At the r2SCAN level, HfSc₇ (No. 71) shows an energy above hull (E_hull) of 79 meV per atom, a cohesive energy per atom of 4.24 eV per atom, an electronic DOS g(E_F) of 1.11 per eV per atom, a bare Sommerfeld coefficient of 21.04 mJ/(mol K²), a volumetric mass density of 4.22 g/cm³ and a formation enthalpy with spin-orbit coupling of 0.077 eV per atom.
At the r2SCAN level, LaSc2O2N (P-3m1) shows an energy above hull (E_hull) of 55 meV per atom, a cohesive energy per atom of 6.59 eV per atom, an electronic DOS g(E_F) of 0.18 per eV per atom, a bare Sommerfeld coefficient of 2.52 mJ/(mol K²) and a volumetric mass density of 5.90 g/cm³.
According to r2SCAN+U, Mn₃La₂SrO₉ (No. 164) has an energy above hull (E_hull) of 13 meV per atom, an electronic DOS g(E_F) of 0.07 per eV per atom, a bare Sommerfeld coefficient of 2.4 mJ/(mol K²) and a volumetric mass density of 6.41 g/cm³.
In experiments on GdSn3 (Pm-3m), the formation enthalpy is -48.78 kcal/mol (AuCu3 type, 298 K, DTA). According to r2SCAN, GdSn3 (Pm-3m) has an energy above hull (E_hull) of 46 meV per atom, a cohesive energy per atom of 3.87 eV per atom, an electronic DOS g(E_F) of 0.58 per eV per atom, a bare Sommerfeld coefficient of 5.48 mJ/(mol K²), a volumetric mass density of 8.19 g/cm³ and a formation enthalpy with spin-orbit coupling of -0.419 eV per atom.
At the r2SCAN level, In₂NbHf₅ (No. 139) shows an energy above hull (E_hull) of 77 meV per atom, a cohesive energy per atom of 5.49 eV per atom, an electronic DOS g(E_F) of 0.71 per eV per atom, a bare Sommerfeld coefficient of 13.36 mJ/(mol K²), a volumetric mass density of 11.67 g/cm³ and a formation enthalpy with spin-orbit coupling of -0.110 eV per atom.
At the r2SCAN level, ScZrCo2Al (Imm2) shows an energy above hull (E_hull) of 70 meV per atom, a cohesive energy per atom of 4.93 eV per atom, an electronic DOS g(E_F) of 0.53 per eV per atom, a bare Sommerfeld coefficient of 6.20 mJ/(mol K²) and a volumetric mass density of 5.85 g/cm³.
At the r2SCAN level, Sn₅Pd₅Nd₃ (No. 12) (remark: 4f levels left out) shows an energy above hull (E_hull) of 11 meV per atom, an electronic DOS g(E_F) of 0.39 per eV per atom, a bare Sommerfeld coefficient of 12.1 mJ/(mol K²), a volumetric mass density of 9.13 g/cm³ and a formation enthalpy with spin-orbit coupling of -0.831 eV per atom.
According to r2SCAN, Sr6Ca5 (Immm) has an energy above hull (E_hull) of 88 meV per atom, a cohesive energy per atom of 1.85 eV per atom, an electronic DOS g(E_F) of 1.08 per eV per atom, a bare Sommerfeld coefficient of 27.9 mJ/(mol K²) and a volumetric mass density of 2.14 g/cm³.
At the r2SCAN level, Al₃Rh₂Ca₂ (No. 12) shows an energy above hull (E_hull) of 16 meV per atom, a cohesive energy per atom of 4.44 eV per atom, an electronic DOS g(E_F) of 0.41 per eV per atom, a bare Sommerfeld coefficient of 6.86 mJ/(mol K²) and a volumetric mass density of 4.39 g/cm³.
According to r2SCAN, CrMo₂Ta (No. 216) has an energy above hull (E_hull) of 169 meV per atom, a cohesive energy per atom of 5.64 eV per atom, an electronic DOS g(E_F) of 0.59 per eV per atom, a bare Sommerfeld coefficient of 5.60 mJ/(mol K²) and a volumetric mass density of 11.65 g/cm³.
At the r2SCAN level, Zn₆PdNiBa₂ (No. 225) shows an energy above hull (E_hull) of 57 meV per atom, a cohesive energy per atom of 2.45 eV per atom, an electronic DOS g(E_F) of 0.33 per eV per atom, a bare Sommerfeld coefficient of 7.7 mJ/(mol K²) and a volumetric mass density of 6.23 g/cm³.
According to r2SCAN, MoGe (No. 198) has an energy above hull (E_hull) of 73 meV per atom, a cohesive energy per atom of 4.83 eV per atom, an electronic DOS g(E_F) of 0.67 per eV per atom, a bare Sommerfeld coefficient of 3.16 mJ/(mol K²) and a volumetric mass density of 9.12 g/cm³.
At the r2SCAN level, InMnNa₂Se₄ (No. 10) shows an energy above hull (E_hull) of 17 meV per atom, a cohesive energy per atom of 3.23 eV per atom, an electronic DOS g(E_F) of 0.22 per eV per atom, a bare Sommerfeld coefficient of 4.16 mJ/(mol K²) and a volumetric mass density of 4.83 g/cm³.
According to r2SCAN, VTa₃S₆ (No. 182) has an energy above hull (E_hull) of 0.0 meV per atom, a cohesive energy per atom of 5.98 eV per atom, an electronic DOS g(E_F) of 0.06 per eV per atom, a bare Sommerfeld coefficient of 1.4 mJ/(mol K²), a volumetric mass density of 7.40 g/cm³ and a formation enthalpy with spin-orbit coupling of -1.348 eV per atom.
At the r2SCAN level, Al₃Ni₃ZrSc₂ (No. 38) shows an energy above hull (E_hull) of 3 meV per atom, a cohesive energy per atom of 4.93 eV per atom, an electronic DOS g(E_F) of 0.62 per eV per atom, a bare Sommerfeld coefficient of 13.05 mJ/(mol K²) and a volumetric mass density of 5.14 g/cm³.
According to r2SCAN+rVV10, Bi₄La₅As (No. 139) has an energy above hull (E_hull) of 31 meV per atom, a cohesive energy per atom of 4.82 eV per atom, an electronic DOS g(E_F) of 0.08 per eV per atom, a bare Sommerfeld coefficient of 1.9 mJ/(mol K²), a volumetric mass density of 7.62 g/cm³ and a formation enthalpy with spin-orbit coupling of -1.377 eV per atom.